Calculated properties

| Formula | Symmetry | Theory | Remark | Result |
|---|---|---|---|---|
| Bi6O12Os | R-3 | r2SCAN meta-GGA | - | volume of the unit cell (hexagonal axes, Z = 3) 861.9 Å³ |
| BaO5Si2 | Pmn21 | r2SCAN meta-GGA | - | volume of the unit cell (16 atoms) 242.6 Å³; volume per atom 15.16 Å³ |
| BrSV | Pmmn | r2SCAN meta-GGA | - | volume of the unit cell 142.1 Å³; number of formula units Z 2 |
| NbZrSi2O8 | I-4 | MACE-MPA-0 (machine-learned potential) | - | volume of the unit cell (Z = 2) 239.3 Å³ |
| AlInN2 | Cm | DFT (PBEsol) | - | volume of the unit cell 204.9 Å³; number of formula units Z 4 |
| AgF9Rb3Zn2 | P-3m1 | r2SCAN meta-GGA | - | volume of the unit cell 220.8 Å³; number of formula units Z 1 |
| MgMnNi4Sn2 | P4/mmm | SevenNet-0 (machine-learned potential) | - | volume of the unit cell 113.9 Å³; number of formula units Z 1; volume per atom 14.23 Å³ |
| CN2Nb2Zr | Immm | DFT (PBEsol) | - | volume of the unit cell (Z = 2) 135.5 Å³; volume per atom 11.29 Å³ |
| AgHfMgZn | F-43m | revTPSS | - | volume of the unit cell (16 atoms) 278.9 Å³ |
| Be2Cu2Rh | P4/mmm | r2SCAN meta-GGA | - | volume of the unit cell 104.6 Å³; number of atoms in the cell 10; volume per atom 10.46 Å³ |
| HfNi2Si2 | I4/mmm | DFT (PBEsol) | - | volume of the unit cell 132.4 Å³; number of atoms in the cell 10 |
| beta-Ge3N4 | P63/m | r2SCANh | - | volume of the unit cell (14 atoms) 171.2 Å³ |
| Rb3K3OTe2 | Fmm2 | BEEF-vdW | - | volume of the unit cell 1381 Å³; number of formula units Z 4; volume per atom 38.35 Å³ |
| BiNaP2Se6 | P21 | PET-OMat-S (machine-learned potential) | - | volume of the unit cell (Z = 2) 538.5 Å³ |
| GaMo2Nb | P42/mmc | r2SCAN+rVV10 | - | volume of the unit cell 124.9 Å³; number of atoms in the cell 8 |
| Pb6ZnS2Se5 | R3m | HSE06 hybrid DFT | - | volume of the unit cell (hexagonal axes, Z = 3) 1474 Å³ |
| GeSiTi | Cmmm | PET-OMat-S (machine-learned potential) | - | volume of the unit cell 184.8 Å³; number of formula units Z 4 |
| NdInVN3 | P4/nmm | r2SCAN meta-GGA | - | volume of the unit cell 170.5 Å³; number of formula units Z 2 |
| As4TiZr3 | P3m1 | PET-OMAD-S (machine-learned potential) | - | volume of the unit cell 152.6 Å³; number of formula units Z 1 |
| Co4NbRh | F-43m | r2SCAN meta-GGA | doubtful | volume of the unit cell (Z = 4) 297.2 Å³ |
| Li | Fm-3m | DFT (PBE) | - | volume of the unit cell 81.33 Å³; number of atoms in the cell 4 |
| BiMg4NSb | Cmcm | r2SCAN meta-GGA | - | volume of the unit cell 555.2 Å³; number of atoms in the cell 28 |
| Rb2SiTe4Zn | I-42m | PET-OMAD-S (machine-learned potential) | - | volume of the unit cell 519.0 Å³; number of formula units Z 2 |
| Pt2S2Se4Ti | P3m1 | GFN1-xTB (tight binding) | doubtful: it relaxed to a cell whose proportions differ from the given one's by over 8% | volume of the unit cell 161.4 Å³; number of formula units Z 1; volume per atom 17.93 Å³ |
| Al2O7Si2 | C2/m | rigid-ion Morse (force field) | doubtful: it relaxed to a cell whose proportions differ from the given one's by over 8% | volume of the unit cell 219.1 Å³; number of formula units Z 2; volume per atom 9.959 Å³ |
| S3SeW2 | P2/m | GFN1-xTB (tight binding) | - | volume of the unit cell 209.6 Å³; number of formula units Z 2 |
| CrOs4Ti2W | I4/mmm | r2SCAN meta-GGA | - | volume of the unit cell (16 atoms) 232.6 Å³ |
| V3W | Immm | r2SCAN meta-GGA | - | volume of the unit cell (8 atoms) 111.7 Å³ |
| K2Nb4O11 | P1 | DFT (PBEsol) | - | volume of the unit cell (17 atoms) 212.2 Å³; volume per atom 12.48 Å³ |
| Li2NbBiO6 | R-3 | MACE-MPA-0 (machine-learned potential) | - | volume of the unit cell (hexagonal axes, Z = 3) 357.0 Å³ |
| Cu2Sn2O5 | P1 | r2SCAN+rVV10 | - | volume of the unit cell 829.4 Å³; number of atoms in the cell 72; volume per atom 11.52 Å³ |
| In2MgZn | R3m | r2SCAN meta-GGA | - | volume of the unit cell (hexagonal axes) 265.2 Å³; number of formula units Z 3; volume per atom 22.10 Å³ |